Simulation summary

DFT-r2SCAN gives KTaSiS5 (P-1) a hull distance of 0.0 meV atom⁻¹, an E_coh per atom of 4.66 eV/atom, a mass per unit volume of 3.46 g/cm^3 and a ΔH_f (incl. SOC) of -1.130 eV/atom.

r2SCAN+rVV10 predicts that InSbSe3 (Cmc21) has a hull distance of 22 meV atom⁻¹, an E_coh per atom of 3.18 eV/atom, a mass per unit volume of 5.88 g/cm^3 and a ΔH_f (incl. SOC) of -0.464 eV/atom. Experiment gives InSbSe3 (α, orthorhombic) a density of 6.07 g/cm³.

r2SCAN+rVV10 predicts that LiUI4Br2 (C2/m) has a hull distance of 12 meV atom⁻¹, an E_coh per atom of 3.23 eV/atom, a mass per unit volume of 5.04 g/cm^3 and a ΔH_f (incl. SOC) of -1.198 eV/atom.

DFT-r2SCAN gives CsCm(SeO4)2 (P-3) a hull distance of 0.0 meV atom⁻¹, an E_coh per atom of 4.31 eV/atom, a mass per unit volume of 4.64 g/cm^3, a total magnetic moment of 0.00 μB per formula unit and a ΔH_f (incl. SOC) of -1.615 eV/atom.

DFT-r2SCAN gives Rb2CaHf3O8 (R3m) a hull distance of 66 meV atom⁻¹, an E_coh per atom of 6.46 eV/atom, a mass per unit volume of 5.79 g/cm^3 and a ΔH_f (incl. SOC) of -3.218 eV/atom.

DFT-r2SCAN gives PbBiVO5 (P-1) a hull distance of 0.0 meV atom⁻¹, an E_coh per atom of 4.94 eV/atom, a mass per unit volume of 7.03 g/cm^3 and a ΔH_f (incl. SOC) of -1.846 eV/atom.

DFT-r2SCAN gives AlPO4-31 a hull distance of 15 meV atom⁻¹, an E_coh per atom of 5.90 eV/atom and a mass per unit volume of 1.93 g/cm^3. Measurements on AlPO4 (berlinite, P3121) find a density of 2.64 g/cm³ (natural crystal).

r2SCAN+rVV10 predicts that CeCu2Se3 (P21/m) has a hull distance of 109 meV atom⁻¹, an E_coh per atom of 4.39 eV/atom and a mass per unit volume of 6.25 g/cm^3.

r2SCAN+rVV10 predicts that 3R-MoSeS has a hull distance of 7 meV atom⁻¹, an E_coh per atom of 4.79 eV/atom and a mass per unit volume of 5.96 g/cm^3.

r2SCAN+U gives SrCuTeO5 (C2/c) a hull distance of 44 meV atom⁻¹, a mass per unit volume of 5.69 g/cm^3 and a ΔH_f (incl. SOC) of -1.697 eV/atom.

r2SCAN+U gives LiNbO3-type FeScO3 a hull distance of 31 meV atom⁻¹ and a mass per unit volume of 4.54 g/cm^3.

r2SCAN+U gives RaCo2CmO5 (P4/mmm) (remark: One compound that might be among its lowest competing phases, RaCo4Cm3O12 (structure by analogy, space group Pm, with 20 atoms in its primitive cell), went uncalculated, so the energy above the hull may be too low) a hull distance of 28 meV atom⁻¹.

r2SCAN+rVV10 gives CmBr2 (P63/mmc) a hull distance of 0.0 meV atom⁻¹, an E_coh per atom of 4.20 eV/atom, a mass per unit volume of 7.42 g/cm^3, a total magnetic moment of 0.00 μB per formula unit and a ΔH_f (incl. SOC) of -1.810 eV/atom.

r2SCAN+rVV10 gives Ca2PbSnTe4 (I4/mmm) a hull distance of 11 meV atom⁻¹, an E_coh per atom of 3.77 eV/atom, a mass per unit volume of 5.83 g/cm^3 and a ΔH_f (incl. SOC) of -1.115 eV/atom.

r2SCAN+rVV10 predicts that C16H20FNO2 (P1) has a hull distance of 181 meV atom⁻¹, an E_coh per atom of 4.76 eV/atom and a mass per unit volume of 1.37 g/cm^3.

r2SCAN+rVV10 predicts that Rb5P2Br2 (Cmce) has a hull distance of 16 meV atom⁻¹, an E_coh per atom of 2.71 eV/atom and a mass per unit volume of 3.36 g/cm^3.